First-principles data

## LiIrS2 (P63/mmc)
DFT-PBEsol results
harmonic average of the effective mass of holes over crystal directions: 1.136 m_e

## Cs6Au2ICl2 (C2/m)
r2SCAN+rVV10 results
calculated bandgap energy: 0.00 eV

## h-BN (P6_3/mmc), substitutional magnesium impurity at the boron site complexed with a boron vacancy (Mg_B–V_B)
DFT-HSE06 results
remark: Mg_B–v_B(-4) may not be converged; Mg_B–v_B can rearrange into a lower defect
spin magnetic moment in the -4 charge state: 0 Bohr magnetons

## Cd3BiClI2 (Pm)
DFT-r2SCAN results
me*: 0.10 m_e

## HfTc4C5 (P63/mmc)
DFT-r2SCAN results
G: 156 GPa
Young's modulus E: 406 GPa

## PdBa4P2 (I-42d), temp. 300 K
r2SCAN+rVV10 results
size of cubic forces relative to harmonic forces in per cent for classical thermal motion: 20
percent 4-phonon contribution to τ⁻¹ of heat-carrying phonons: 9
100 × κC/(κP + κC): 12

## periclase (MgO)
r2SCAN+U+rVV10 results
formation enthalpy: -3.05 eV atom⁻¹
lab value: formation enthalpy = -601.6 kJ/mol (298 K, microcrystal)

## HfPd2Pt5 (Fmmm)
DFT-r2SCAN results
single-crystal elastic constant C11: 369 GPa
single-crystal elastic constant C12: 195 GPa
single-crystal elastic constant C13: 151 GPa
single-crystal elastic constant C22: 314 GPa
single-crystal elastic constant C23: 203 GPa
single-crystal elastic constant C33: 336 GPa

## PrP3O9·3H2O (P-6)
DFT-r2SCAN results
largest longitudinal component of the piezoelectric stress tensor in any direction: 0.20 C m⁻²
maximum longitudinal piezoelectric strain coefficient: 3.4 pC/N
maximum shear piezoelectric coefficient d: 6.7 pC/N
absolute hydrostatic piezoelectric constant dh: 0.0 pC/N
maximum g33 over all directions: 58.0 mV m/N
largest squared electromechanical coupling coefficient for thickness vibration: 1.0 %

## HfTi2Ni2Pd2As4 (Pm)
r2SCAN + spin-orbit coupling results
remark: The undoped crystal's own electrons and holes change the coefficient by 10 μV/K or more up to 10²⁰ per cm³ at 300 K, up to 10²¹ at 600 K and up to 10²¹ at 900 K, and the second set's often at heavier doping and lower temperature too. Those values, of which some even have their sign reversed, hang on the overlap, and on giving electrons and holes the same relaxation time. r2SCAN can close a real gap. HSE06 gives these bands no gap
intrinsic electrical conductivity in the most conductive direction divided by the relaxation time at room temperature: 19 ×10¹⁸ per Ω m s
intrinsic electrical conductivity in the most conductive direction divided by the relaxation time at 600 K: 27 ×10¹⁸ per Ω m s
intrinsic electrical conductivity in the most conductive direction divided by the relaxation time at 900 K: 35 ×10¹⁸ per Ω m s
second-largest principal value of intrinsic σ/τ at room temperature: 9.1 ×10¹⁸ per Ω m s
second-largest principal value of intrinsic σ/τ at 600 K: 15 ×10¹⁸ per Ω m s
second-largest principal value of intrinsic σ/τ at 900 K: 19 ×10¹⁸ per Ω m s

## VSnS3 (Pnma)
r2SCAN+rVV10 results
DOS at the Fermi level (SOC included): 0.39 per eV per atom

## Ag3AsS4 (P-43n)
DFT-r2SCAN results
mean Ag Bader volume: 21.3 Å³
mean As Bader volume: 14.0 Å³
mean S Bader volume: 23.8 Å³

## Bi3Pd2Sr3 (Cmcm)
r2SCAN+rVV10 results
free-carrier plasma frequency: 2.42 eV
rms electron group velocity at EF: 4.45 ×10⁵ m/s
bulk resistivity × electron mean free path: 39.8 ×10⁻¹⁶ Ω m²
smallest principal plasma frequency: 1.92 eV
plasma frequency along the direction where it is highest: 3.03 eV
product of resistivity and electron mean free path along the most favourable axis: 27.4 ×10⁻¹⁶ Ω m²

## Au3Sc5 (P6_3/mcm)
DFT-r2SCAN results
formation enthalpy: -0.69 eV atom⁻¹

## amorphous 55.2ZnO-40.6SnO2-4.2Ga2O3 (mol%)
r2SCAN+rVV10 results
remark: a learned potential made the glass
mass per unit volume: 6.12 g/cm³

## Hf2Gd2O7 (Fd-3m)
r2SCAN+U ΔSCF, scaled to measurement results
est. first 4f-to-5d transition energy of Ce(III) in absorption: 3.41 eV

## CrPrB4 (Pbam), (110) slab, PrB termination above B
DFT-r2SCAN results
remark: 4f moments left out
magnetic moment within the atomic spheres of the uppermost Cr atoms: 1.65 Bohr magnetons

## K2CsBP2 (C2/c)
DFT-HSE06 results
calculated smallest valence-to-conduction band separation at the same k-point: 2.83 eV
calculated band-gap energy (incl. SOC): 2.39 eV

## TaIr3Ba4O12 (R-3m)
DFT-r2SCAN results
average frequency weighted by the Ba partial VDOS: 99 cm-1
average frequency weighted by the Ir partial VDOS: 195 cm-1
average frequency weighted by the Ta partial VDOS: 183 cm-1
average frequency weighted by the O partial VDOS: 424 cm-1

## TcTlKBr6 (P-31c)
r2SCAN+rVV10 results
ΔE to next VB (same spin): 0.34 eV

## Ti3SiO (Cmcm), (001) slab, TiSi termination above Ti
DFT-r2SCAN results
work function: 4.03 eV

## Al3Cu3Co2 (Pmmm)
PBEsol+DMFT results
largest persistent d-electron local moment in the paramagnet: 0.325 Bohr magnetons
largest instantaneous d-shell moment m_inst: 1.377 Bohr magnetons
quasiparticle mass renormalisation: 1.556

## weberite-type TaLa3O7 (Cmcm), uniaxial [010] strain of -2%
DFT-r2SCAN results
static dielectric constant κ: 48.4

## Co4YbCaGe4 (Cmmm)
BEEF-vdW results
volume per atom: 16.3 Å3/atom